First-principles data

[HSE] hafnium-silicon-oxygen glass (16.7 at.% Hf, 16.7 at.% Si and 66.7 at.% O), molybdenum dopant on a hafnium site, arithmetic mean over sites (remark: this method missed its lab check; a learned potential made the glass): E_vert(+2→+1) referenced to the valence band maximum = 3.38 eV, energy separation from the vertical +2 → +1 level up to the conduction band edge = 2.56 eV, E_vert(+1→+2) referenced to the valence band maximum = 0.64 eV, energy separation from the vertical +1 → +2 level up to the conduction band edge = 5.30 eV, E_vert(+1→0) referenced to the valence band maximum = 4.29 eV, energy separation from the vertical +1 → 0 level up to the conduction band edge = 1.65 eV
[HSE] amorphous Hf2Si2O5N2, As on Si's site, mean over sites (remark: this method missed its lab check in oxides; a learned potential made the glass; only 1 of 6 sites gave a value): E_vert(+1→0) referenced to the valence band maximum = 4.12 eV, energy separation from the vertical +1 → 0 level up to the conduction band edge = 0.51 eV
[HSE] aluminum-oxygen glass (40 at.% Al and 60 at.% O), vanadium dopant on an aluminum site, arithmetic mean over sites (remark: this method missed its lab check; a learned potential made the glass; often inside a band): E_vert(+1→+2) referenced to the valence band maximum = -0.16 eV, energy separation from the vertical +1 → +2 level up to the conduction band edge = 5.65 eV, E_vert(0→-1) referenced to the valence band maximum = 6.09 eV, energy separation from the vertical 0 → -1 level up to the conduction band edge = -0.64 eV
[HSE] amorphous Y2O3, interstitial Ag, mean over sites (remark: this method missed its lab check; a learned potential made the glass; only 2 of 5 sites gave a value): E_vert(+1→0) referenced to the valence band maximum = 5.20 eV, energy separation from the vertical +1 → 0 level up to the conduction band edge = 0.00 eV